Calculated properties

IrSn2 (Fm-3m) | revTPSS | unit cell volume: 254.0 Å³ | number of formula units Z: 4 | volume per atom: 21.17 Å³
orthorhombic InBPAs (Ima2, No. 46) | PBEsol | unit cell volume: 600.1 Å³ | number of formula units Z: 8
rhombohedral Sr<sub>6</sub>P<sub>3</sub>N (R-3, No. 148) | r2SCAN | unit cell volume (hexagonal axes): 1903 Å³ | number of atoms in the cell: 60
rhombohedral Ti<sub>2</sub>YLiO<sub>6</sub> (R3, No. 146) | SevenNet-l3i5 (machine-learned potential) | unit cell volume (hexagonal axes): 339.4 Å³ | number of formula units Z: 3
IrTl (P4/mmm) | r2SCAN+rVV10 | unit cell volume: 35.46 Å³ | number of atoms in the cell: 2
monoclinic CsH<sub>5</sub>I<sub>2</sub>O<sub>6</sub>F<sub>4</sub> (P2<sub>1</sub>/c, No. 14) | r2SCAN | unit cell volume: 495.7 Å³ | number of formula units Z: 2
NbAu (Pmma) | LDA | unit cell volume (Z = 2): 66.90 Å³
Bi2Pt (Fm-3m) | PBEsol | unit cell volume (Z = 4): 309.6 Å³
trigonal SnTiS<sub>2</sub>Se<sub>2</sub> (P3m1, No. 156) | rev-vdW-DF2 | unit cell volume: 136.0 Å³ | number of atoms in the cell: 6 | volume per atom: 22.67 Å³
Ca3As2S6 (P-1) | optB86b-vdW | unit cell volume (11 atoms): 260.8 Å³
rhombohedral HgMgO<sub>2</sub> (R-3m, No. 166) | HSEsol | unit cell volume (hexagonal axes): 157.0 Å³ | number of formula units Z: 3
LiTl2TaTe4 (I-42m) | r2SCAN+rVV10 | unit cell volume (Z = 2): 517.4 Å³ | volume per atom: 32.34 Å³
orthorhombic Pd<sub>2</sub>Ge (Pnma, No. 62) | PET-OMat-S (machine-learned potential) (remark: doubtful: it relaxed to a cell whose proportions differ from the given one's by over 8%) | unit cell volume (Z = 4): 186.0 Å³
rhombohedral Al<sub>3</sub>MnHf<sub>2</sub> (R-3m, No. 166) | r2SCAN | unit cell volume (hexagonal axes): 304.7 Å³ | number of formula units Z: 3
orthorhombic TiSi<sub>2</sub>O<sub>6</sub> (Fdd2, No. 43) | r2SCAN | unit cell volume (72 atoms): 1225 Å³ | volume per atom: 17.01 Å³
trigonal Zn<sub>2</sub>SrP<sub>2</sub> (P-3m1, No. 164) | r2SCAN | unit cell volume (Z = 1): 102.4 Å³ | volume per atom: 20.48 Å³